crystal & space group & system & theory & theoretical band gap [eV] & expt. \\
\hline
Rb$_{2}$MgBr$_{4}$ & I4/mmm, No. 139 & - & r²SCAN+rVV10 & 4.54 & - \\
K$_{4}$CdAsP & R3m, No. 160 & - & HSE06 hybrid DFT & 1.39 & - \\
In2HfF6 & P-3m1 & - & HSE06 hybrid DFT & 1.62 & - \\
Sc$_{2}$GaN$_{3}$ & P$\bar{3}$m1, No. 164 & under biaxial strain of +1% in the (0001) plane & HSE06 hybrid DFT & 1.85 & - \\
CsKMg$_{2}$BiSb & Aem2, No. 39 & - & HSE06 hybrid DFT & 1.25 & - \\
cadmium tellurite (CdTeO$_{3}$) & Pbca, No. 61 & - & HSE06 hybrid DFT & 4.79 & CdTeO3 (phase not stated): band gap 3.9 eV (direct) \\
Ca2Nb5O9 & P4/mmm & - & r2SCAN meta-GGA & 0.00 & - \\
YV$_{2}$Al$_{4}$ & I4/mmm, No. 139 & with the lattice vectors of YNb$_{2}$Al$_{4}$ & HSE12s & 0.00 & - \\